DFT results

With DFT-r2SCAN, we obtain for Rb3Ta2AsS11 (Cc) a high-frequency dielectric constant ε_∞ (r2SCAN) of 4.90.